Calculated properties

hexagonal In3Au2AgY3 (space group P-62m, hexagonal) | r²SCAN | absorption of a small sphere in water (400 to 700 nm) 15 μm²/μm³ | absorption of a small sphere in water (700 to 1350 nm) 3.9 μm²/μm³
orthorhombic Mn2TbO5 (space group Pbam, orthorhombic) | r²SCAN+U | distance to the next valence band of its spin 0.00 eV
orthorhombic MoW5 (space group Cmmm, orthorhombic) | r²SCAN | interband ε2 (0.5 eV) 21 | interband ε2 (0.75 eV) 28 | interband ε2 (1 eV) 21 | interband ε2 (1.25 eV) 17 | interband ε2 (1.5 eV) 19 | interband ε2 (2 eV) 26
orthorhombic ordered Cs0.5Rb0.5Se (space group Pmc21, orthorhombic), in the unit cell of CsRbTe2 | r²SCAN | mean distance to the nearest neighbour 3.004 Å | mean distance from the Se site to its first shell of neighbours 2.433 Å
monoclinic In4Au3 (space group C2/m, monoclinic), neutral missing In atom (10-fold site), supercell of 28 atoms | HSE06 | density of states within about 0.4 eV of the Fermi level 0.323 states/eV per atom
KScF4 (space group C2/m) | r²SCAN | hydrostatic bulk modulus 32.7 GPa
Mg2MnIn3S8 (space group C2/m) | r²SCAN | elastic constant (C46) 11.8 GPa
rhombohedral PaCs2Te3O12 (space group R-3m, rhombohedral) | r²SCAN | theoretical band gap with spin-orbit coupling 0.00 eV